Simulation summary

- Pd12Bi3Sb (palladium bismuth antimonide) (P4/mmm): r2SCAN formation energy -0.24 eV per atom
- intermetallic Pd3Cu4Ag (I4/mmm): r2SCAN number of electrons in occupied 4d states per Pd atom 9.5, DOS-weighted average of E − E_F over occupied Pd 4d states -2.63 eV, number of electrons in occupied 3d states per Cu atom 9.8, DOS-weighted average of E − E_F over occupied Cu 3d states -2.11 eV, number of electrons in occupied 4d states per Ag atom 9.8, DOS-weighted average of E − E_F over occupied Ag 4d states -4.92 eV
- Hg7Ge5F18 (P321): r2SCAN+D4 formation energy -1.91 eV per atom
- intermetallic Ta2CoAgCu4 (Pmm2), (1+1) SL: PBEsol average DOS within approximately ±0.4 eV of the Fermi level 0.576 states/eV per atom
- a-La0.54Zr0.46O1.73: r2SCAN+rVV10 (remark: a learned potential made the glass) ρ 5.904 g/cm^3, Young modulus 101.649 GPa, average cation CN 6.577, mean bond length 2.328 angstrom, energy of formation ΔE_f -3.723 eV per atom
- FeHfTaO6 (iron hafnium tantalum oxide) (P42nm): r2SCAN+U number of electrons in occupied 2p states per O atom 5.0, barycentre of the filled part of the O 2p band referenced to the valence band edge E_v -2.59 eV
- K4Tb3ErSe8 (R-3m): r2SCAN+rVV10 distance between the nearest erbium and selenium atoms 2.86 angstrom, distance between the nearest terbium and selenium atoms 2.88 angstrom, distance between the nearest potassium and selenium atoms 3.26 angstrom
- intermetallic Cd3NbAu4 (P4/mmm): r2SCAN average DOS within approximately ±0.2 eV of the Fermi level 0.396 states/eV per atom, polycrystalline shear modulus in the Voigt-Reuss-Hill approximation 28.90 GPa, Hill Young's modulus E_H 80.37 GPa, elastic constant C11 149.0 GPa, elastic constant C12 106.1 GPa, elastic constant C13 111.5 GPa
- Ca3MoN4 (calcium molybdenum nitride) (Pnma): r2SCAN number of electrons in occupied 4d states per Mo atom 3.9, barycentre of the filled part of the Mo 4d band referenced to the valence band edge E_v -3.42 eV, number of electrons in occupied 2p states per N atom 4.4, barycentre of the filled part of the N 2p band referenced to the valence band edge E_v -1.92 eV
- FeRh2IrO8 (iron rhodium iridium oxide) (Cmmm): r2SCAN+U Fe 3d partial density of states at the Fermi level per eV per Fe atom 0.13, Rh 4d partial density of states at the Fermi level per eV per Rh atom 0.60, Ir 5d partial density of states at the Fermi level per eV per Ir atom 1.07, O 2p partial density of states at the Fermi level per eV per O atom 0.30
- La3ZnAlSe7 (lanthanum zinc aluminum selenide) (P63): r2SCAN+rVV10 atomic volume 25.9 Å³/atom
- intermetallic Sc12Fe6Bi (Im-3): r2SCAN average volume of scandium atoms by Bader partitioning 14.7 Å³, average volume of iron atoms by Bader partitioning 26.2 Å³, average volume of bismuth atoms by Bader partitioning 42.9 Å³